| formula | symmetry | system | functional | remark | result |
|---|---|---|---|---|---|
| rhombohedral Sb2Se3 | R-3m | - | r2SCAN+SOC | The undoped crystal's own electrons and holes change the coefficient by 10 μV/K or more up to 10¹⁸ per cm³ at 300 K, up to 10¹⁹ at 600 K and up to 10²⁰ at 900 K, and the second set's often at heavier doping and lower temperature too. Those values hang on the gap, and on giving electrons and holes the same relaxation time. r2SCAN usually makes a gap too narrow. HSE06 gives these bands a gap of 0.19 eV | Seebeck coefficient along a at zero doping and T = 300 K -78 μV K⁻¹; intrinsic c-axis thermopower at 300 K 50 μV K⁻¹; intrinsic c-axis thermopower at 600 K 122 μV K⁻¹; intrinsic c-axis thermopower at 900 K 187 μV K⁻¹ |
| TiOF2 | C2221, no. 20 | temp. 600 K | r2SCAN+rVV10 | - | lattice contribution to the thermal conductivity parallel to a 2.7 W/(m K); b-axis lattice thermal conductivity 1.7 W/(m K); κL along c 4.3 W/(m K) |
| Y2Cu2Ga | C2/c, no. 15 | - | r2SCAN | - | real part of the dielectric function at 633 nm -9.5; imaginary part of the relative permittivity at 633 nm 16 |
| TeSeO4 | C2221, no. 20 | - | HSE06 | doubtful: it includes the strain energy of another functional's geometry | ΔE_mix vs. P41212 TeO2 and P41212 SeO2 11.75 meV per atom |
| M'-DyTaO4 | - | temp. 300 K | r2SCAN | - | frequency at 50% cumulative lattice thermal conductivity 64 cm⁻¹; frequency at 90% cumulative lattice thermal conductivity 276 cm⁻¹ |
| Sr2NiAl4Ge2 | I4/mmm, no. 139 | - | r2SCAN | - | reflectivity at 450 nm 52 %; reflectivity at 550 nm 47 %; reflectivity at 633 nm 49 %; reflectivity at 650 nm 49 % |
| Ti2WCu6 | P6/mmm | at 4.5 GPa | SCAN+rVV10 | - | calculated Eg 0.00 eV |
| NiCu7 | Fm-3m, no. 225 | - | r2SCAN | - | imaginary part of the interband dielectric function at 0.5 eV 166; imaginary part of the interband dielectric function at 0.75 eV 63; imaginary part of the interband dielectric function at 1 eV 33; imaginary part of the interband dielectric function at 1.25 eV 25; imaginary part of the interband dielectric function at 1.5 eV 17; imaginary part of the interband dielectric function at 2 eV 14 |
| hexagonal La(0001)/Hf2N2S(0001) stack, lattice match 2 | - | - | r2SCAN+rVV10 | - | shortest interatomic distance across the interface 2.69 Å; interfacial dipole energy -0.712 eV |
| Hf2Ta2CN3 | Pmmm, no. 47 | - | LDA | - | calculated Eg 0.00 eV |
| NbPt2Cu | I4/mmm, no. 139 | - | r2SCAN | - | density of electronic states at εF 0.41 per eV per atom |
| ZnAl2GeN4 | I-42m | holes | HSE06+SOC | - | peak τ-scaled power factor σS²/τ at 300 K 29 ×10¹⁰ W/(m K² s); peak τ-scaled power factor σS²/τ at 600 K 75 ×10¹⁰ W/(m K² s); peak τ-scaled power factor σS²/τ at 900 K 100 ×10¹⁰ W/(m K² s) |